As3 In5 Se3 (Pmm2, no. 25), positive charge carriers (holes) | HSE06 with spin–orbit coupling | S (600 K, doping 1e+18 cm⁻³): 617 μV K⁻¹ | S (600 K, doping 1e+19 cm⁻³): 420 μV K⁻¹ | S (600 K, doping 1e+20 cm⁻³): 228 μV K⁻¹ | S (600 K, doping 1e+21 cm⁻³): 74 μV K⁻¹
In1 Ir1 Ru1 Ti1 (F-43m, no. 216), conduction electrons | HSE06 with spin–orbit coupling | S (600 K, doping 1e+18 cm⁻³): 48 μV K⁻¹ | S (600 K, doping 1e+19 cm⁻³): -78 μV K⁻¹ | S (600 K, doping 1e+20 cm⁻³): -314 μV K⁻¹ | S (600 K, doping 1e+21 cm⁻³): -146 μV K⁻¹
B2 C1 S1 (I-42d, no. 122), conduction electrons | HSE06 with spin–orbit coupling | S (600 K, doping 1e+18 cm⁻³): -554 μV K⁻¹ | S (600 K, doping 1e+19 cm⁻³): -358 μV K⁻¹ | S (600 K, doping 1e+20 cm⁻³): -178 μV K⁻¹ | S (600 K, doping 1e+21 cm⁻³): -52 μV K⁻¹
sodium hydrogen phosphoramidate (P6_3, no. 173), positive charge carriers (holes) | HSE06 with spin–orbit coupling (remark: The holes are so heavy that they may hop rather than move in bands, which the calculation assumes) | S (600 K, doping 1e+18 cm⁻³): 834 μV K⁻¹ | S (600 K, doping 1e+19 cm⁻³): 635 μV K⁻¹ | S (600 K, doping 1e+20 cm⁻³): 437 μV K⁻¹ | S (600 K, doping 1e+21 cm⁻³): 237 μV K⁻¹
cubic double perovskite Rb2NaBiF6, positive charge carriers (holes) | HSE06 with spin–orbit coupling (remark: The holes are so heavy that they may hop rather than move in bands, which the calculation assumes) | S (600 K, doping 1e+18 cm⁻³): 831 μV K⁻¹ | S (600 K, doping 1e+19 cm⁻³): 632 μV K⁻¹ | S (600 K, doping 1e+20 cm⁻³): 434 μV K⁻¹ | S (600 K, doping 1e+21 cm⁻³): 231 μV K⁻¹
Bi3 In1 S6 (Cmc2_1, no. 36), positive charge carriers (holes) | HSE06 with spin–orbit coupling | S (600 K, doping 1e+18 cm⁻³): 759 μV K⁻¹ | S (600 K, doping 1e+19 cm⁻³): 560 μV K⁻¹ | S (600 K, doping 1e+20 cm⁻³): 362 μV K⁻¹ | S (600 K, doping 1e+21 cm⁻³): 163 μV K⁻¹
Cu1 Mg1 P1 (Pnma, no. 62), conduction electrons | r2SCAN with spin–orbit coupling (remark: The undoped crystal's own electrons and holes change the coefficient by 10 μV/K or more up to 10¹⁸ per cm³ at 300 K, up to 10¹⁹ at 600 K and up to 10²⁰ at 900 K, and the second set's often at heavier doping and lower temperature too. Those values hang on the gap, and on giving electrons and holes the same relaxation time. r2SCAN usually makes a gap too narrow. HSE06 gives these bands a gap of 0.50 eV) | S (600 K, doping 1e+18 cm⁻³): -28 μV K⁻¹ | S (600 K, doping 1e+19 cm⁻³): -178 μV K⁻¹ | S (600 K, doping 1e+20 cm⁻³): -133 μV K⁻¹
Ge1 K2 O6 U1 (P4_2/m, no. 84), positive charge carriers (holes) | r2SCAN with spin–orbit coupling | S (600 K, doping 1e+18 cm⁻³): 741 μV K⁻¹ | S (600 K, doping 1e+19 cm⁻³): 543 μV K⁻¹ | S (600 K, doping 1e+20 cm⁻³): 345 μV K⁻¹ | S (600 K, doping 1e+21 cm⁻³): 155 μV K⁻¹
gallium orthotantalate (I4_1md, no. 109), conduction electrons | HSE06 with spin–orbit coupling | S (600 K, doping 1e+18 cm⁻³): -588 μV K⁻¹ | S (600 K, doping 1e+19 cm⁻³): -391 μV K⁻¹ | S (600 K, doping 1e+20 cm⁻³): -201 μV K⁻¹ | S (600 K, doping 1e+21 cm⁻³): -64 μV K⁻¹
alpha-lithium alanate (P2_1/c, no. 14), positive charge carriers (holes) | r2SCAN with spin–orbit coupling | S (600 K, doping 1e+18 cm⁻³): 660 μV K⁻¹ | S (600 K, doping 1e+19 cm⁻³): 462 μV K⁻¹ | S (600 K, doping 1e+20 cm⁻³): 267 μV K⁻¹ | S (600 K, doping 1e+21 cm⁻³): 94 μV K⁻¹
barite (barium sulphate), positive charge carriers (holes) | r2SCAN with spin–orbit coupling (remark: The holes are so heavy that they may hop rather than move in bands, which the calculation assumes) | S (600 K, doping 1e+18 cm⁻³): 865 μV K⁻¹ | S (600 K, doping 1e+19 cm⁻³): 667 μV K⁻¹ | S (600 K, doping 1e+20 cm⁻³): 469 μV K⁻¹ | S (600 K, doping 1e+21 cm⁻³): 274 μV K⁻¹
Cl1 Lu1 Mo1 O4 (P-1, no. 2), positive charge carriers (holes) | HSE06 with spin–orbit coupling | S (600 K, doping 1e+18 cm⁻³): 750 μV K⁻¹ | S (600 K, doping 1e+19 cm⁻³): 552 μV K⁻¹ | S (600 K, doping 1e+20 cm⁻³): 352 μV K⁻¹ | S (600 K, doping 1e+21 cm⁻³): 145 μV K⁻¹